Simulation summary

Within DFT-r2SCAN, Cu5Pt5Sr2 (space group Pmmm) is found to have an energy above hull of 0.0 meV/atom, a cohesive energy of 4.82 eV/atom, a states at Fermi level of 0.34 per eV per atom, an unenhanced Sommerfeld coefficient of 9.5 mJ/(mol K²), a density of 11.94 g/cm³ and a formation energy with spin-orbit coupling of -0.516 eV/atom.